Calculated properties

crystal; space group; functional; result
RuAsPo; P21/c; r2SCAN meta-GGA; "E above hull 0.0 meV per atom; cohesive energy Ec 4.09 eV/atom; calculated density 10.04 g/cm3; E_form (SOC) -0.243 eV/atom"
Li2PtTeO6; Pnn2; r2SCAN meta-GGA; "E above hull 0.0 meV per atom; cohesive energy Ec 4.20 eV/atom; calculated density 6.88 g/cm3; E_form (SOC) -1.391 eV/atom"
WO(PO4); C2/c; r²SCAN+U; "E above hull 15 meV per atom; calculated density 5.68 g/cm3"
Sc2Au2GeSi; Pm; r2SCAN meta-GGA; "E above hull 38 meV per atom; cohesive energy Ec 4.67 eV/atom; calculated density 8.17 g/cm3; E_form (SOC) -0.793 eV/atom"
GeAs4Te7; P-3m1; r²SCAN+rVV10; "E above hull 21 meV per atom; cohesive energy Ec 2.82 eV/atom; calculated density 6.30 g/cm3; E_form (SOC) 0.007 eV/atom"
Li2Cr2SnO6; Cmce; r²SCAN+U; "E above hull 106 meV per atom; calculated density 4.67 g/cm3; E_form (SOC) -2.182 eV/atom"
TlSbB2O6; Cc; r2SCAN meta-GGA; "E above hull 2 meV per atom; cohesive energy Ec 5.38 eV/atom; calculated density 5.77 g/cm3; E_form (SOC) -1.954 eV/atom"
C7H10N2O2; P-1; r²SCAN+rVV10; "E above hull 139 meV per atom; cohesive energy Ec 4.72 eV/atom; calculated density 1.47 g/cm3"